Within HISS, a 2D sheet of BSe (180°-twisted bilayer, Se-on-Se stacking) is found to have an electron affinity of 2.6 eV. Within DFT (r2SCAN), orthorhombic LaTaO4(100) (top layer LaTaO4, then LaTaO4, from the bulk band edges) is found to have a surface electron affinity of 2.2 eV. Within DFT (PBEsol), Sr2TiO3F2(100) (space group P4/nmm) (t_film = 5.6 Å) is found to have a surface electron affinity of 2.7 eV. The (10-11) face of Ba4PtO6 (barium platinum oxide) (space group R-3c) (top layer O, then 2 Ba, from the bulk band edges) was studied in DFT (r2SCAN), where its surface electron affinity equals 0.2 eV.